Computed values

Task: estimate the WC result for PbHgTe2 [#12].
Answer: volume of the unit cell (Z = 4) 484.1 Å³

Q: What does PET-MAD-S 1.6 (machine-learned potential) give for Sn2Ge3C [#8]?
A: The unit-cell volume is 265.1 Å³ and the number of formula units Z is 2.

Q: What does r2SCAN+rVV10 give for LaAuSb2 [#129]?
A: The unit cell volume is 209.0 Å³, the number of atoms in the cell is 8 and the volume per atom is 26.12 Å³.

Task: estimate the r²SCAN result for Ra2Ba4Er3Pa3O18 [#12].
Answer: unit cell volume 1003 Å³ and number of formula units Z 2

Task: estimate the r²SCAN result for Hf8C7 [#225].
Answer: conventional cell volume (Z = 4) 796.8 Å³

Task: estimate the r²SCAN result for Zn2PtO4 [#13].
Answer: volume of the unit cell (28 atoms) 312.2 Å³

Q: What does r2SCAN+rVV10 give for CsScF3 [P63/mmc]?
A: The unit cell volume (10 atoms) is 183.2 Å³ and the volume per atom is 18.32 Å³.

Task: estimate the GGA-PBE result for NaAlTe2 [#140].
Answer: unit cell volume 474.9 Å³ and number of formula units Z 4

Task: estimate the r²SCAN result for CsCdAl2As3 [Ama2].
Answer: unit cell volume (28 atoms) 754.6 Å³ and volume per atom 26.95 Å³

Task: estimate the GGA-PBEsol result for BeZnSe2 [#6] (remark: doubtful: it relaxed to a cell whose proportions differ from the given one's by over 8%).
Answer: conventional cell volume 78.24 Å³ and number of formula units Z 1

Task: estimate the SevenNet-0 (machine-learned potential) result for HfZr2TiO8 [#82].
Answer: unit cell volume (24 atoms) 271.4 Å³

Task: estimate the PET-OMAD-S (machine-learned potential) result for ScRhCuZn [#216].
Answer: cell volume (Z = 4) 230.2 Å³